Calculations on Ba24Pt3Ti20SnO72 (P3m1) with DFT-r2SCAN yield a unit cell volume (120 atoms) of 1607 Å³.